Simulation summary

Ba4P4Si (P42/nmc) was studied in r2SCAN+rVV10, where its distance to the convex hull equals 32 meV/atom, its cohesive energy per atom equals 4.28 eV atom⁻¹ and its volumetric mass density equals 4.22 g/cm3.